Bi2MgCa2 in No. 36 was studied in HSE06 + SOC, where its undoped Seebeck coefficient (a, 300 K) equals -398 μV/K, its undoped Seebeck coefficient (a, 600 K) equals -270 μV/K, its undoped Seebeck coefficient (a, 900 K) equals -217 μV/K, its undoped Seebeck coefficient (b, 600 K) equals 158 μV/K and its undoped Seebeck coefficient (b, 900 K) equals 118 μV/K.
Within r2SCAN + SOC, Zn2SnGeN4 in Pmn21 (remark: The undoped crystal's own electrons and holes change the coefficient by 10 μV/K or more up to 10¹⁸ per cm³ at 900 K, and the second set's often at heavier doping and lower temperature too. Those values hang on the gap, and on giving electrons and holes the same relaxation time. r2SCAN usually makes a gap too narrow. HSE06 gives these bands a gap of 1.94 eV) is found to have a undoped Seebeck coefficient (600 K) of -670 μV/K and a undoped Seebeck coefficient (900 K) of -454 μV/K.
Within HSE06 + SOC, ScCuBaTe3 in No. 63 is found to have a undoped Seebeck coefficient (c, 300 K) of 584 μV/K, a undoped Seebeck coefficient (c, 600 K) of 319 μV/K and a undoped Seebeck coefficient (c, 900 K) of 248 μV/K.
β-As2Te3 in R-3m was studied in r2SCAN + SOC (remark: The undoped crystal's own electrons and holes change the coefficient by 10 μV/K or more up to 10¹⁸ per cm³ at 300 K, up to 10¹⁹ at 600 K and up to 10²⁰ at 900 K, and the second set's often at heavier doping and lower temperature too. Those values, of which some even have their sign reversed, hang on the gap, and on giving electrons and holes the same relaxation time. r2SCAN usually makes a gap too narrow. HSE06 gives these bands a gap of 0.38 eV), where its undoped Seebeck coefficient (300 K) equals -99 μV/K, its undoped Seebeck coefficient (600 K) equals -60 μV/K and its undoped Seebeck coefficient (900 K) equals -56 μV/K.